formula & space group & method & total magnetic moment per atom [μ_B/atom] \\
\hline
EuS$_{2}$ & P2$_{1}$/c, no. 14 & DFT-r2SCAN & 2.07 \\
Tl$_{2}$CuFeF$_{6}$ & I4/mmm, no. 139 & r2SCAN+U & 0.00 \\
MgGa2 & Cmmm & DFT-r2SCAN & 0.00 \\
SrBe$_{2}$F$_{6}$ & C2, no. 5 & DFT-r2SCAN & 0.00 \\
(HF)(NOF3) & P21 & r2SCAN+rVV10 & 0.00 \\
CoNi$_{2}$Be$_{2}$Si$_{2}$ & R-3m, no. 166 & DFT-r2SCAN & 0.00 \\
Mg$_{8}$H$_{15}$F & Cm, no. 8 & DFT-HSE06 & 0.00 \\
Na4BaAs2 & R-3m & r2SCAN+rVV10 & 0.00 \\
Ba$_{6}$N$_{3}$HI$_{2}$ & P-3m1, no. 164 & r2SCAN+rVV10 & 0.00 \\
BiF$_{5}$ & Pmmn, no. 59 & r2SCAN+D4 & 0.00 \\
KSbF$_{6}$ & R-3, no. 148 & DFT (LDA) & 0.00 \\
KNaMoO4 & Pnma & DFT-r2SCAN & 0.00 \\